DFT results

Formula  Symmetry  Functional  Result
Ga4SnO8  C2/m, monoclinic  Boltzmann equation in the hybrid HSE06  coherence fraction κC/κL at 300 K (HSE06, BTE) 2.73 %; κph anisotropy ratio (max/min, 300 K, HSE06-BTE) 2.35; HSE06 lattice thermal conductivity along the least conductive direction at 300 K 8.30 W/mK; mean relative phonon linewidth at 300 K (BTE, HSE06) 1.42 %; mean phonon thermal conductivity at 300 K from Boltzmann transport with the HSE06 hybrid functional 13.14 W/mK
wurtzite MgTe  P63mc  Boltzmann equation in the hybrid HSE06  coherence fraction κC/κL at 300 K (HSE06, BTE) 0.21 %; κph anisotropy ratio (max/min, 300 K, HSE06-BTE) 1.21; smallest principal value of the HSE06 BTE lattice thermal conductivity tensor at 300 K 14.22 W/mK; mean relative phonon linewidth at 300 K (BTE, HSE06) 0.94 %; κl,avg (HSE06, T = 300 K) 15.2 W/mK
Gd3YO6  R-3, rhombohedral  Boltzmann equation in the hybrid HSE06  coherence fraction κC/κL at 300 K (HSE06, BTE) 4.09 %; HSE06 average phonon linewidth-to-frequency ratio at 300 K 1.8 %
KInTe2  I4/mcm, tetragonal  Boltzmann equation in the hybrid HSE06  coherence fraction κC/κL at 300 K (HSE06, BTE) 5.77 %; κph anisotropy ratio (max/min, 300 K, HSE06-BTE) 4.11; smallest principal value of the HSE06 BTE lattice thermal conductivity tensor at 300 K 0.56 W/mK; mean relative phonon linewidth at 300 K (BTE, HSE06) 3.50 %; mean phonon thermal conductivity at 300 K from Boltzmann transport with the HSE06 hybrid functional 1.14 W/mK; directionally averaged HSE06 κL at 300 K with 20 nm grains 0.673 W/mK